First-principles data

When a (10$\bar{1}$0)-oriented trigonal CaAl$_2$Ge$_2$O$_8$ surface in P$\bar{3}$ (half a plane of CaO$_2$ termination above AlGeO) is calculated with r2SCAN, the specific surface energy is 1.13 J/m^2.
When orthorhombic CaMgS$_2$ in Cmcm is calculated with PET-OMat-S (machine-learned potential), the V/N is 22.6 Å^3/atom.
When orthorhombic Sr$_3$Ga$_3$Ge$_2$ in Cmcm is calculated with r2SCAN, the shortest Ga–Ga distance is 2.39 Å, the Ga–Ge nearest-neighbor distance is 2.52 Å, the Sr–Ga nearest-neighbor distance is 3.23 Å and the Sr–Ge nearest-neighbor distance is 3.24 Å.
We ran r2SCAN on orthorhombic Ag$_6$GeSi$_2$O$_9$ in P2$_1$2$_1$2$_1$ and found that its compression modulus is 80 GPa.
We ran HSE06 on trigonal NiCoAsO$_6$ in P$\bar{3}$1c and found that its highest Ni on-site moment magnitude within atom-centered spheres is 1.87 Bohr magnetons, its highest Co on-site moment magnitude within atom-centered spheres is 0.84 Bohr magnetons and its highest O on-site moment magnitude within atom-centered spheres is 0.19 Bohr magnetons.
When tetragonal Pt$_{12}$Ga$_3$Sb in P4/mmm is calculated with r2SCAN, the Fermi-level density of states g(E$_F$) in the presence of SOC is 0.37 per eV per atom.
When tetragonal CaPt$_2$AlSn in P4/nmm is calculated with r2SCAN, the compression modulus is 100 GPa.
When tetragonal Ag$_{10}$CoNi in I4/mmm is calculated with PET-OMat-S (machine-learned potential), the lowest Γ-point phonon frequency excluding acoustic modes (imaginary reported as negative) is 53.58 1/cm.
We ran PBEsol+U on β-Cu$_2$V$_2$O$_7$ in C2/c and found that its vibrational frequency with the highest IR intensity is 755 1/cm, its integrated molar absorption coefficient of the strongest IR band is 3519 km/mol, its total IR intensity is 11223 km/mol and its frequency of the highest polar LO mode is 1005 1/cm.
We ran r²SCAN+rVV10 on monoclinic Mg$_2$O(CN$_2$) in C2/m and found that its V/N is 10.1 Å^3/atom.
We ran r²SCAN and r²SCAN+rVV10 on orthorhombic Ag$_2$S$_3$ in Fdd2 (remark: signs depend on the cell's orientation) and found that its ionic contribution to the Pockels coefficient r$_{13}$ is 3.74 pm/V, its ionic contribution to the Pockels coefficient r$_{51}$ is 1.25 pm/V, its ionic contribution to the Pockels coefficient r$_{33}$ is 4.05 pm/V, its ionic contribution to the Pockels coefficient r$_{23}$ is 0.74 pm/V and its ionic contribution to the Pockels coefficient r$_{42}$ is 0.16 pm/V.
When orthorhombic Ba$_2$MnS$_3$ in Pnma is calculated with r²SCAN+rVV10, the electron density-of-states effective mass is 0.63 m₀, the N$_c$ at room temperature is 1.2e+19 cm^-3, the separation between the lowest conduction band and the next one of the same spin is 0.13 eV, the hole mass is 4.9 m₀, the hole density-of-states effective mass is 4.3 m₀ and the effective density of states at the valence band edge at room temperature is 2.2e+20 cm^-3.
When orthorhombic MnB$_4$ in Pnnm is calculated with r2SCAN, the maximum on-site magnetic moment is 0.74 Bohr magnetons, the J$_s$ is 0.00 T, the absolute spin polarisation at the Fermi level is 0.00 % and the E(lowest non-FM order) − E(FM) is -15 meV per magnetic atom.
We ran r2SCAN on rhombohedral V$_2$AlC in R3m and found that its Bader volume averaged over V sites is 10.3 Å3, its Bader volume averaged over Al sites is 16.5 Å3 and its Bader volume averaged over C sites is 10.3 Å3.
When PuRbSiSe4 in P-1 is calculated with r²SCAN+rVV10, the energy above the convex hull is 0.0 meV/atom, the cohesive energy is 4.22 eV/atom, the mass density is 5.49 g/cm3 and the heat of formation with spin-orbit effects included is -1.320 eV/atom.
When tetragonal YAuBi$_2$ in I4/mmm is calculated with r²SCAN+rVV10, the L* is 85, the redness (a*) is -2, the b* coordinate in CIELAB colour space is 1 and the chroma in the CIE L*a*b* colour space is 3.
When BaCe2CuS5 in I4/mcm is calculated with r2SCAN, the formation energy from the elements is -2.02 eV/atom.
When monoclinic V$_6$Mo$_3$Ru in P2$_1$/m is calculated with r2SCAN, the Bader volume averaged over V sites is 11.0 Å3, the Bader volume averaged over Mo sites is 17.9 Å3 and the Bader volume averaged over Ru sites is 19.1 Å3.
We ran r2SCAN on orthorhombic PrMnB$_4$ in Pbam and found that its Bader volume averaged over Pr sites is 16.4 Å3, its Bader volume averaged over Mn sites is 10.2 Å3 and its Bader volume averaged over B sites is 9.4 Å3.
We ran HSE06 on trigonal ordered CsMo$_3$Se$_{1.5}$S$_{1.5}$ in P$\bar{3}$ and found that its calculated minimum direct energy gap is 0.56 eV.
When orthorhombic Ni$_3$(AsO$_4$)$_2$ in Cmce is calculated with r²SCAN+U, the rms displacement u$_{rms}$ of Ni along [100] at T = 298 K is 0.064 Å, the rms displacement u$_{rms}$ of Ni along [010] at T = 298 K is 0.069 Å, the rms displacement of Ni along c at 298 K is 0.066 Å, the rms displacement u$_{rms}$ of As along [100] at T = 298 K is 0.060 Å, the rms displacement u$_{rms}$ of As along [010] at T = 298 K is 0.055 Å and the rms displacement of As along c at 298 K is 0.057 Å.
When rhombohedral ordered CGe$_{0.5}$Si$_{0.5}$ in R3m (ε$_{biax}$ = -1% in the (0001) plane) is calculated with r²SCAN+rVV10, the unit-cell parameter a is 2.866 Å, the unit-cell edge length c is 39.69 Å, the mass density is 4.402 g/cm3, the mean NN distance is 1.842 Å, the minimum distance from Si to its nearest neighbors is 1.802 Å and the longest Si bond length in the first coordination shell is 1.844 Å.
When orthorhombic ZrIr$_5$ in Cmmm is calculated with r2SCAN, the modulus of rigidity is 176 GPa, the Young's modulus (Y) is 443 GPa, the Poisson's ratio is 0.26, the mass density is 19.3 g/cm3, the bulk modulus −V(∂P/∂V) is 309 GPa and the elastic anisotropy (universal index) is 0.22.
When rhombohedral Ga$_2$CrVO$_6$ in R3 (temperature: 300 K) is calculated with r²SCAN+U, the lattice thermal conductivity κ$_L$ in the a direction is 8.8 W m-1 K-1, the b-direction phonon thermal conductivity k$_{ph}$ is 8.8 W m-1 K-1 and the lattice thermal conductivity along the c axis is 10 W m-1 K-1.